Compound, Space group, Functional, Result
CoNiO2, "R-3m, #166", HSE06, largest atomic moment 2.60 μB; magnetisation 0.31 T; lead of parallel spins over the best other order -83 meV per magnetic atom
Sc4Si, "Pbcm, #57", r2SCAN, largest atomic moment 0.52 μB; magnetisation 0.21 T; size of the spin polarisation at Fermi level 66 %